Calculated properties

TaAg$_{3}$Se$_{4}$ in P$\bar{4}$3m, #215 / r²SCAN+rVV10 / vibrational free energy (50 K) 23 meV/atom / vibrational free energy (100 K) 15 meV/atom / vibrational free energy (200 K) -12 meV/atom / vibrational free energy (298 K) -51 meV/atom / vibrational free energy (600 K) -213 meV/atom / vibrational free energy (1000 K) -489 meV/atom
In$_{2}$FeO$_{4}$ in I4$_{1}$/amd, #141 / r²SCAN+U / vibrational free energy (50 K) 58 meV/atom / vibrational free energy (100 K) 56 meV/atom / vibrational free energy (200 K) 46 meV/atom / vibrational free energy (298 K) 28 meV/atom / vibrational free energy (600 K) -65 meV/atom / vibrational free energy (1000 K) -246 meV/atom
RuCaF$_{6}$ in R$\bar{3}$, #148 / DFT (r2SCAN) / vibrational free energy (50 K) 51 meV/atom / vibrational free energy (100 K) 48 meV/atom / vibrational free energy (200 K) 34 meV/atom / vibrational free energy (298 K) 10 meV/atom / vibrational free energy (600 K) -99 meV/atom / vibrational free energy (1000 K) -302 meV/atom
In$_{2}$Te$_{3}$ in I4$_{1}$md, #109 / r²SCAN+rVV10 / vibrational free energy (50 K) 16 meV/atom / vibrational free energy (100 K) 7 meV/atom / vibrational free energy (200 K) -26 meV/atom / vibrational free energy (298 K) -71 meV/atom / vibrational free energy (600 K) -254 meV/atom / vibrational free energy (1000 K) -556 meV/atom